Computed values

| Formula | Symmetry | Functional | Remark | Result |
|---|---|---|---|---|
| InSnO2F | P4mm | r2SCAN+rVV10 | - | calculated layer band gap 3.18 eV; calculated layer least direct gap 3.88 eV |
| AgBiP2Se6 | R-3 | HSE06 hybrid DFT | - | calculated layer band gap 2.35 eV |
| C28H16Cu2FeN12 | P-1 | r2SCAN+rVV10 | - | calculated layer band gap 1.57 eV |
| Mg2Al2Te2Se3 | P-3m1 | r2SCAN+rVV10 | - | calculated layer band gap 2.45 eV; calculated layer least direct gap 2.81 eV; calculated layer band gap with spin-orbit coupling 2.30 eV |
| InTe | C2/m | r2SCAN+rVV10 | - | calculated layer band gap 1.54 eV; calculated layer least direct gap 2.00 eV; calculated layer band gap with spin-orbit coupling 1.45 eV |
| VS2 | Fmm2 | HSE06 hybrid DFT | - | calculated layer band gap 0.91 eV |
| MnGe6Se8 | R-3 | HSE06 hybrid DFT | - | calculated layer band gap 0.95 eV |
| GeAsTe | Pnna | HSE06 hybrid DFT | - | calculated layer band gap 2.11 eV |
| BiGaCl | P-1 | HSE06 hybrid DFT | - | calculated layer band gap 1.57 eV |
| NiS2O6 | R3 | HSE06 hybrid DFT | - | calculated layer band gap 5.11 eV |
| Sn2Se3S | R-3m | HSE06 hybrid DFT | - | calculated layer band gap 1.48 eV |
| CuV2F12 | P-1 | HSE06 hybrid DFT | - | calculated layer band gap 3.52 eV |
| Cd2Br3F | C2/m | r2SCAN+rVV10 | - | calculated layer band gap 3.84 eV; calculated layer least direct gap 3.86 eV |
| AgPuCl4 | C2/m | HSE06 hybrid DFT | - | calculated layer band gap 3.32 eV |
| C20H20N4O18Tb2 | P-1 | HSE06 hybrid DFT | 4f levels left out | calculated layer band gap 4.71 eV |
| AuP10 | P-1 | HSE06 hybrid DFT | - | calculated layer band gap 1.67 eV |
| ZnV2O2F8 | P-1 | HSE06 hybrid DFT | - | calculated layer band gap 5.40 eV |
| GaSe | C2/m | HSE06 hybrid DFT | - | calculated layer band gap 2.78 eV |
| SrFeB | P4/nmm | r2SCAN+rVV10 | - | calculated layer band gap 0.00 eV |
| AgTa2S4 | P-3m1 | r2SCAN+rVV10 | - | calculated layer band gap 0.00 eV |